Computed values

| Crystal | Space group | Method | Remark | Result |
|---|---|---|---|---|
| half-Heusler NiHoSb | - | HSEsol | - | cell volume V (12 atoms) 240.4 Å³ |
| CuK4O4 | P-1, triclinic | r2SCAN | - | cell volume V 318.2 Å³; number of atoms in the cell 18; volume per atom 17.68 Å³ |
| Si2N2O | Cmc21 | r2SCAN | - | cell volume V 237.4 Å³; number of formula units Z 4 |
| Ga5In3As7Sb | Pm, monoclinic | MACE-MPA-0+D3(BJ) (machine-learned potential) | - | cell volume V 411.3 Å³; number of formula units Z 1 |
| Sr2AuGa5 | Cmcm | r2SCAN | - | cell volume V 710.1 Å³; number of formula units Z 4; volume per atom 22.19 Å³ |
| Li2InNaRb4Te4 | I-42m, tetragonal | HSE06 | - | cell volume V (24 atoms) 888.2 Å³ |
| RbZnI3 | Cmc21 | HSE06 | - | cell volume V (Z = 4) 961.5 Å³ |
| CsAgPb2F8 | P2/m | r2SCAN | - | cell volume V 246.8 Å³; number of atoms in the cell 12 |
| CrVMoTaC2 | P4mm, tetragonal | HSE06 | - | cell volume V 67.56 Å³; number of formula units Z 1 |
| BaPo (barium polonide) | Fm-3m, cubic | r2SCAN+rVV10 | - | cell volume V (Z = 4) 365.2 Å³ |
| TiZnCu2S2Se2 | Fmm2, orthorhombic | PBEsol | - | cell volume V (Z = 4) 633.1 Å³ |
| RhAgGeS4 | Imma, orthorhombic | r2SCAN | - | cell volume V (Z = 4) 525.8 Å³; volume per atom 18.78 Å³ |
| BiAgRbCs | Amm2, orthorhombic | PBEsol | - | cell volume V (Z = 4) 647.1 Å³ |
| L10 ZnPt | P4/mmm, tetragonal | PBE | - | cell volume V 29.23 Å³; number of atoms in the cell 2; volume per atom 14.62 Å³ |
| Ga6AlNSb6 | Imm2 | HSE06 | - | cell volume V (28 atoms) 716.2 Å³; volume per atom 25.58 Å³ |
| Al3NiWNb | R3m, rhombohedral | PET-OMat-S (machine-learned potential) | - | cell volume V (hexagonal axes, 18 atoms) 260.0 Å³; volume per atom 14.45 Å³ |
| layered LiCoO2 | R-3m | AM05 | - | cell volume V (hexagonal axes, Z = 3) 95.28 Å³ |
| Au2GeSb | R3m | HSE06 | - | cell volume V (hexagonal axes) 261.6 Å³; number of atoms in the cell 12 |
| K2SCl4IBr | I4 | r2SCAN | - | cell volume V 530.3 Å³; number of atoms in the cell 18; volume per atom 29.46 Å³ |
| FeSn (iron monostannide) | Cmmm, orthorhombic | SevenNet-l3i5 (machine-learned potential) | - | cell volume V 216.4 Å³; number of atoms in the cell 12; volume per atom 18.03 Å³ |
| Pd35Hf7Te12 | Cmmm, orthorhombic | r2SCAN | - | cell volume V (Z = 2) 2138 Å³ |
| Sc2Tb | R-3m, rhombohedral | r2SCAN | - | cell volume V (hexagonal axes, 9 atoms) 245.2 Å³ |
| PtRh | R-3m, rhombohedral | PBEsol | - | cell volume V (hexagonal axes, 6 atoms) 85.54 Å³ |
| ScPd3H | Pm-3m | r2SCAN+rVV10 | - | cell volume V 64.30 Å³; number of formula units Z 1 |
| Au4CsSb12 | Im-3, cubic | r2SCAN | - | cell volume V 968.0 Å³; number of atoms in the cell 34 |
| Al5NiFe4 | P4/mmm, tetragonal | r2SCAN | doubtful: it relaxed to a cell whose proportions differ from the given one's by over 8% | cell volume V 123.0 Å³; number of formula units Z 1 |
| hexagonal La2O3 | P-3m1 | r2SCAN | - | cell volume V (5 atoms) 82.17 Å³; volume per atom 16.43 Å³ |
| BiYRb2O4 | P2/m, monoclinic | r2SCAN | - | cell volume V (Z = 1) 142.3 Å³; volume per atom 17.79 Å³ |
| Fe3Mn | Cmmm, orthorhombic | PET-OMat-S (machine-learned potential) | - | cell volume V (8 atoms) 90.11 Å³ |
| AlLaSrGeO6 | F-43m, cubic | r2SCAN | - | cell volume V (40 atoms) 438.0 Å³; volume per atom 10.95 Å³ |
| CuPtRh2 | R3m, rhombohedral | r2SCAN | - | cell volume V (hexagonal axes) 164.4 Å³; number of formula units Z 3 |
| Al2Mg2Ca | Cm, monoclinic | PBE | - | cell volume V (20 atoms) 489.7 Å³; volume per atom 24.48 Å³ |